First-principles data

Formula	Symmetry	System	Functional	Remark	Result
TaNi	No. 129	+1.5% biaxial strain in the (001) plane	PET-MAD-S 1.6 (machine-learned potential)	without LO-TO splitting	highest-frequency Γ mode without LO–TO splitting 230 cm^-1
GaPbO3	No. 162	-	DFT (PBEsol)	-	lowest zone-center optical phonon frequency (negative if imaginary) 52.09 cm^-1
Y3Ga8	No. 12	-	r2SCAN meta-GGA	-	average interband contribution to Im(ε) in the 800–2500 nm range 26
Ru8Al	No. 139	-	r²SCAN-L	-	DOS within ~0.2 eV of EF 1.541 states/eV per atom
Cd2Hg2ZnS5	No. 160	-	PET-OMat-S (machine-learned potential)	without LO-TO splitting	highest-frequency Γ mode without LO–TO splitting 300 cm^-1
La2Ga3Al	No. 69	-	r2SCAN meta-GGA	-	11 component of the elastic stiffness tensor in Voigt notation 162 GPa; 12 component of the elastic stiffness tensor in Voigt notation 34.7 GPa; 13 component of the elastic stiffness tensor in Voigt notation 38.5 GPa; 22 component of the elastic stiffness tensor in Voigt notation 110 GPa; 23 component of the elastic stiffness tensor in Voigt notation 34.9 GPa; 33 component of the elastic stiffness tensor in Voigt notation 163 GPa
Li3CuV4O12	No. 5	-	r2SCAN meta-GGA	-	distance to the convex hull 5 meV/atom; cohesive energy 5.45 eV per atom; volumetric mass density 3.09 g/cm³
sillenite-type Bi12GeO20	-	-	rVV10	-	ΔEf -1.42 eV per atom